When Cs4Mg3Br4Cl6 [#64] is calculated with DFT-r2SCAN, the ρ_calc is 3.45 g/cc, the energy relative to competing phases is 5 meV atom⁻¹ and the E_coh per atom is 3.37 eV/atom.
When Mg2VO2(BO3) [Pbam] is calculated with r2SCAN+U, the modulus of rigidity is 95.1 GPa, the modulus of elasticity is 241 GPa, the Poisson's ratio (μ) is 0.27, the ρ_calc is 3.70 g/cc, the bulk modulus under hydrostatic loading is 170 GPa and the universal anisotropy index A^U is 0.86.
We ran r2SCAN+rVV10 on Tl3Re2OBr10 [I4/mmm] and found that its mean atoms-in-molecules (AIM) charge on Tl is 0.75 e, its mean atoms-in-molecules (AIM) charge on Re is 1.74 e, its mean atoms-in-molecules (AIM) charge on O is -0.92 e and its mean atoms-in-molecules (AIM) charge on Br is -0.48 e.
When Hf2ZrSnSe8 [#156] is calculated with HSE06+D3(BJ), the computed largest spacing between adjacent energy levels near the Fermi level is 0.719 eV and the computed highest occupied to lowest unoccupied eigenvalue gap is 0.719 eV.
When Sc4Pd3Al [#123] is calculated with DFT-r2SCAN, the Sc 3d PDOS per atom integrated over occupied states is 1.8, the EF-referenced center of mass of the occupied Sc 3d partial DOS is -2.26 eV, the Pd 4d PDOS per atom integrated over occupied states is 9.3, the EF-referenced center of mass of the occupied Pd 4d partial DOS is -3.69 eV, the Al 3p PDOS per atom integrated over occupied states is 2.5 and the EF-referenced center of mass of the occupied Al 3p partial DOS is -2.44 eV.
When CdSn3O4 [#107] (at 2 GPa) is calculated with r2SCAN+D3(BJ), the computed direct gap Eg,dir is 1.373 eV.
When YAgAu2Ga2 [#164] is calculated with DFT-r2SCAN, the bandwidth of hyperbolic dispersion is 0.00 eV and the avg. Im ε_inter for λ from 800 to 2500 nm is 37.
When Sr5Ca3MnFe7O24 [#8] is calculated with r2SCAN+U, the electronic density of states at the Fermi level N(EF) is 0.097 per eV per atom.
We ran HSE06+D3(BJ) on the neutral point defect Se(Te) (site 2 of 3) in Ga8Te3Se5 [#6] (32-atom cell) and found that its computed largest spacing between adjacent energy levels near the Fermi level is 1.366 eV and its computed highest occupied to lowest unoccupied eigenvalue gap is 1.366 eV.
We ran r2SCAN with HSE06 band edges on Na on Sr's site in rock-salt SrO [Fm-3m] (remark: further charges may be stable) and found that its zero-phonon line energy E_ZPL for capture of an electron by the defect with charge 0 is 3.97 eV, its Franck–Condon relaxation energy on electron trapping by the 0 charge state is 0.82 eV, its avg. phonon energy (e⁻ capture at q = 0) is 38 meV, its lower bound on the HR factor for electron capture at charge 0 is 21.5, its classical ΔEb for nonradiative electron capture at charge 0 is 3.01 eV and its luminescence band maximum for radiative capture of an electron by the defect with charge 0 is 3.15 eV.
We ran r2SCAN+rVV10 on BaY2S4 [#63] (at 600 K) and found that its lattice contribution to the thermal conductivity parallel to a is 2.1 W/m-K, its lattice thermal conductivity κl in the b direction is 1.4 W/m-K and its lattice thermal conductivity along the c axis is 1.4 W/m-K.
We ran r2SCAN+rVV10 on Ba2La4Bi3N2 [#139] and found that its small-sphere absorption in water over the 400–700 nm range is 9.0 μm²/μm³ and its small-sphere absorption in water over the 700–1350 nm range is 3.2 μm²/μm³.